[r2SCAN meta-GGA] IrMgLi₂O₄ in P2/m: saturation magnetization = 0.16 T, spin polarisation P(EF) = -95 %
[AM05] Co2Al5 in P63/mmc: heat of formation = -0.5 eV atom⁻¹; vs measured: formation enthalpy -70 kcal/mol (hexagonal)
[band alignment in G0W0 (on r²SCAN's bands)] Ca₄DyO₁₀B₃ in Cm, (010) surface (remark: from the mean of two faces 0.7 eV apart; a learned potential puts a cut that couldn't be used 0.32 J/m² lower; 4f levels left out): IP (G0W0, most stable surface) = 7.90 eV, G0W0 electron affinity of the most stable surface = 0.47 eV
[r2SCAN meta-GGA] KSmPdO3 in C2/m (remark: 4f levels left out): formation energy relative to the convex hull = 0.0 meV/atom, ρ_calc = 6.23 g/cm3